Ba2FeO4 (space group P21/c); r2SCAN meta-GGA; volume of the conventional unit cell (28 atoms) 472.6 Å³
LaMn4Sb12 (space group No. 204); r2SCAN meta-GGA; unit cell volume (34 atoms) 876.5 Å³; volume per atom 25.78 Å³
C10H16O5 (space group No. 1); PET-OMAD-S+D3(BJ) (machine-learned potential) (remark: doubtful: the cell isn't fully relaxed); unit cell volume 251.2 Å³; number of atoms in the cell 31; volume per atom 8.104 Å³
LiBa3Ru2O9 (space group P63/mmc); MACE-MPA-0 (machine-learned potential) (remark: not the ground state); cell volume V (30 atoms) 429.7 Å³; volume per atom 14.32 Å³
Zn5OSe4 (space group No. 119); r2SCAN meta-GGA; unit cell volume 399.8 Å³; number of atoms in the cell 20
LiNbN2 (space group No. 141); r2SCAN meta-GGA; cell volume V (16 atoms) 160.6 Å³
PdAu6Sn (space group No. 139); r2SCAN+D3(BJ)-ATM; unit-cell volume 280.1 Å³; number of formula units Z 2; volume per atom 17.50 Å³
Mg2STe (space group P3m1); PET-OMAD-S (machine-learned potential); unit cell volume 110.0 Å³; number of atoms in the cell 4